First-principles data

We ran rVV10 on Ge(Mo) in 2H-MoSe2 (substitution level 1/8) (remark: doubtful: the moment doesn't fit the electron count, so bands are partly filled on this k-mesh) and found that its calculated E_LUMO − E_HOMO is 0.000 eV.
When CdHg3Se2Te2 [R3m, #160] is calculated with HSE06 hybrid DFT, the calculated E_LUMO − E_HOMO is 0.000 eV.
We ran SG4 on Sb(Se) in AgCuIn2Se4 [I-42m, #121] (substitution level 1/16) and found that its calculated E_LUMO − E_HOMO is 0.000 eV.
We ran DFT (PBEsol) on Al(i)^{0} in Al3In5Sb8 [Cm, #8] (supercell size: 48 atoms) and found that its calculated E_LUMO − E_HOMO is 0.000 eV.